## RbAuI<sub>6</sub> in P-1
r²SCAN+rVV10 results
energy above hull: 6 meV/atom
cohesive energy: 2.14 eV/atom
density: 5.30 g/cm³
formation energy with spin-orbit coupling: -0.463 eV/atom

## Ni3V2O8 in Cmce
r²SCAN+U results
mean linear thermal expansion (1000 K): 9.0 ppm/K
mean linear thermal expansion (1300 K): 9.1 ppm/K

## ZrTaCu in P4/nmm
r²SCAN results
calculated band gap with spin-orbit coupling: 0.00 eV

## CdAs<sub>2</sub> in I4<sub>1</sub>22, biaxial ε<sub>∥</sub> = -1.6%, (100) plane
HLE17 results
calculated smallest direct gap: 1.196 eV

## Ta<sub>2</sub>FeNiSn<sub>2</sub> in I-42d
r²SCAN results
field gradient Vzz (Ni): -0.78 ×10²¹ V/m²
field gradient's asymmetry (Ni): 0.00
quadrupole coupling size (Ni): 3.05 MHz
highest NQR line (Ni): 1.53 MHz
field gradient Vzz (Sn): -2.76 ×10²¹ V/m²
field gradient's asymmetry (Sn): 0.90

## 8H-SiC, carbon self-interstitial
r²SCAN with HSE06 band edges results
transition level above valence band (+2/+1): 1.07 eV
transition level below conduction band (+2/+1): 1.59 eV

## TiTa<sub>2</sub>Nb<sub>3</sub>N<sub>6</sub> in P3m1
OFR2 results
energy of formation: -1.45 eV/atom

## Mn<sub>2</sub>CoSn in F-43m, uniaxially strained by +2.4% along [111]
HSE03 results
volume: 15.5 Å³/atom

## K<sub>3</sub>Ag<sub>2</sub>AuCl<sub>6</sub> in C2/m
r²SCAN results
remark: without LO-TO splitting
top optical phonon: 336 cm-1

## Ir3Se2Te4 in C2/m, +1.5% uniaxial strain along [100]
PBEsol results
volume: 22.1 Å³/atom

## W<sub>2</sub>SiP in P4mm
PBEsol results
resistivity times mean free path, ρλ (mean over directions): 13.17 10⁻¹⁶ Ω m²
resistivity times mean free path, ρλ (in the basal plane): 13.56 10⁻¹⁶ Ω m²
resistivity times mean free path, ρλ (along c): 12.45 10⁻¹⁶ Ω m²
Poisson's ratio (Hill average): 0.222
longitudinal speed of sound in a polycrystal: 6.145 km/s
transverse speed of sound in a polycrystal: 3.675 km/s

## Mn<sub>3</sub>SnN antiperovskite, Ni as a dilute alloying solute
r²SCAN results
remark: it replaces Mn; with a chemical potential of -0.13 eV for the replaced atom
heat of solution from its element: 0.41 eV

## Hf<sub>3</sub>CuSi<sub>3</sub> in C2/m
r²SCAN results
electrons per atom (filled shells, Hf 5d): 3.3
band centre from the Fermi level (filled shells, Hf 5d): -2.59 eV
electrons per atom (filled shells, Cu 3d): 9.6
band centre from the Fermi level (filled shells, Cu 3d): -4.30 eV
electrons per atom (filled shells, Si 3p): 3.0
band centre from the Fermi level (filled shells, Si 3p): -3.98 eV

## pyrochlore Sm<sub>2</sub>Tc<sub>2</sub>O<sub>7</sub>, at T = 600 K
r²SCAN results
frequency below which heat is carried in 100 nm grains (50%): 62 cm-1
frequency below which heat is carried in 100 nm grains (90%): 262 cm-1

## HfNiSi in P6<sub>3</sub>mc
r²SCAN results
volume: 14.8 Å³/atom

## Hf<sub>3</sub>SnO<sub>8</sub> in P2, antimony substitutional on tin
r²SCAN with HSE06 band edges results
emission width at 300 K (hole capture at charge -1): 0.68 eV

## K<sub>4</sub>NiPdS<sub>4</sub> in C2/m, biaxial ε<sub>∥</sub> = -2.4%, (001) plane
HSE06 results
lattice constant a: 9.820 Å
lattice constant b: 6.970 Å
lattice constant c: 7.062 Å
density: 3.257 g/cm³
mean distance to the nearest neighbour: 2.632 Å
shortest distance from Pd to its first shell of neighbours: 2.366 Å

## Ti<sub>2</sub>NbO<sub>6</sub> in P-31m
r²SCAN+U results
net moment: 0.00 μB/atom

## Ag<sub>2</sub>CdGeS<sub>4</sub> in Pna2<sub>1</sub>, zinc substitutional on cadmium, 1-in-4 replacement
HSE06 results
substitution energy: -0.27 eV

## Ca<sub>5</sub>Ge<sub>3</sub>O<sub>11</sub> in P-1, antisite calcium on the germanium sublattice, 2i Wyckoff site with reduced coordinates (0.45, 0.43, 0.27)
r²SCAN with HSE06 band edges results
remark: further charges may be stable
unpaired electrons (charge +3): 1
unpaired electrons (charge +2): 0.00
unpaired electrons (charge +1): 1
unpaired electrons (charge -1): 1
unpaired electrons (charge -2): 0.00

## scheelite ScVO<sub>4</sub>
r²SCAN, of the electrons alone, at long wavelengths results
birefringence: 0.166
refractive index: 2.352

## Sr2Pd3ZnGa4 in P-4m2
r²SCAN results
resistivity times mean free path along worst axis: 27.8 ×10⁻¹⁶ Ω m²

## Mg<sub>17</sub>Zn<sub>11</sub>Al in Cm
r²SCAN results
field gradient Vzz (Al): -0.36 ×10²¹ V/m²
field gradient's asymmetry (Al): 0.23
quadrupole coupling size (Al): 1.27 MHz
highest NQR line (Al): 0.378 MHz

## Y6AsN2S2 in C2/m, (110) surface, 15.9 Å film
PBEsol results
density of states within about 0.2 eV of the Fermi level: 0.476 states/eV per atom